Computed values

Task: estimate the r²SCAN+U result for Eu2GdUO6 in Fm-3m.
Answer: convex hull distance ΔE_hull 231 meV atom⁻¹ and mass density 8.01 g/cm^3

Q: What does r2SCAN give for Cr2Cu3Sb4 in P6_3/mmc?
A: The DOS at EF is 0.41 per eV per atom.

Task: estimate the r2SCAN result for SrLaNi2Ge4 in Amm2.
Answer: stiffness matrix element C11 163 GPa, stiffness matrix element C12 45.3 GPa, stiffness matrix element C13 71.6 GPa, stiffness matrix element C22 135 GPa, stiffness matrix element C23 60.2 GPa and stiffness matrix element C33 153 GPa

Task: estimate the PBEsol result for SrTiIrGa in F-43m (remark: doubtful).
Answer: mean high-frequency relative permittivity 34.53 and isotropically averaged refractive index n(λ → ∞) 5.876